formula, symmetry, method, result
Nb5WMo6, Immm, DFT (r2SCAN), interband ε2 at 3 eV 21; interband ε2 at 5 eV 21
CaZn2GaSi, I-4m2, DFT (r2SCAN), interband ε2 at 0.5 eV 23; interband ε2 at 0.75 eV 20; interband ε2 at 1 eV 19; interband ε2 at 1.25 eV 12; interband ε2 at 1.5 eV 12; interband ε2 at 2 eV 27
Ca3Au4Zn2Sn2, P-3m1, DFT (r2SCAN), interband ε2 at 3 eV 9.5; interband ε2 at 5 eV 6.3
ScZr2Zn6, P6/mmm, DFT (r2SCAN), interband ε2 at 0.5 eV 61; interband ε2 at 0.75 eV 25; interband ε2 at 1 eV 24; interband ε2 at 1.25 eV 22; interband ε2 at 1.5 eV 21; interband ε2 at 2 eV 13